First-principles data

PBEsol run on monoclinic Sn3Ge [C2/c] finished: unit cell volume = 396.5 Å³, number of atoms in the cell = 16, volume per atom = 24.78 Å³
HSEsol run on tetragonal Sc3Os2Au [P4/mmm] finished: unit cell volume (Z = 1) = 101.0 Å³
PET-OMat-S+D3(BJ) (machine-learned potential) run on BiAgSe2 [P-421m] finished: unit cell volume = 206.4 Å³, number of atoms in the cell = 8, volume per atom = 25.80 Å³
PET-OMAD-S (machine-learned potential) run on tetragonal SrLa2Hg3 [P4/mmm] finished: unit cell volume (Z = 1) = 172.9 Å³, volume per atom = 28.82 Å³
PBE+D3(BJ) run on hexagonal BiTeCl (bismuth tellurium chloride) [P6_3mc] finished: unit cell volume (6 atoms) = 193.1 Å³, volume per atom = 32.18 Å³
HSE06 run on TiVO4 [Pmc21] finished: unit cell volume = 192.0 Å³, number of formula units Z = 2
PBEsol run on Nb4C3 [R-3m] finished: unit cell volume (hexagonal axes) = 256.7 Å³, number of formula units Z = 3
r²SCAN run on hexagonal Nb2Fe3Si [P6_3/mmc] finished: unit cell volume (Z = 2) = 160.6 Å³
optB86b-vdW run on tetragonal Y4Se7 [P-42m] finished: unit cell volume = 262.2 Å³, number of formula units Z = 1
r²SCAN run on tetragonal BaAu12 [I4/mmm] finished: unit cell volume (Z = 2) = 513.5 Å³, volume per atom = 19.75 Å³
PET-OMat-S (machine-learned potential) run on BaEuNi4P4 [C2/m] finished: unit cell volume (Z = 2) = 345.0 Å³
r2SCAN+rVV10 run on tetragonal CuHg2GaTe4 [I-42m] finished: unit cell volume = 489.8 Å³, number of formula units Z = 2
r²SCAN run on orthorhombic Y2MoN3 [Pnma] finished: unit cell volume = 308.2 Å³, number of atoms in the cell = 24
OFR2 run on tetragonal Ga2AlSb3 [I-4m2] finished: unit cell volume (12 atoms) = 342.6 Å³
r2SCAN+rVV10 run on tetragonal Zn2O(CN2) [P4/nmm] finished: unit cell volume = 128.8 Å³, number of atoms in the cell = 12
PBE run on tetragonal La2Ni2In [P4/mbm] finished: unit cell volume (10 atoms) = 228.4 Å³, volume per atom = 22.84 Å³